Computed values

At the r²SCAN level, Ba2TaNb4O9 (P4/mmm, #123) shows a ⟨ε2^inter⟩ (λ = 800–2500 nm) of 7.5, a spectrally averaged (700–1350 nm) volume-normalised absorption of a small nanosphere in water of 8.3 μm² per μm³ and a spectrally averaged (400–700 nm) volume-normalised absorption of a small nanosphere in water of 18.9 μm² per μm³.

According to r²SCAN, Ca3InO2 (P63/mmc) has a ⟨ε2^inter⟩ (λ = 800–2500 nm) of 6.6, a spectrally averaged (700–1350 nm) volume-normalised absorption of a small nanosphere in water of 8.5 μm² per μm³ and a spectrally averaged (400–700 nm) volume-normalised absorption of a small nanosphere in water of 38.9 μm² per μm³.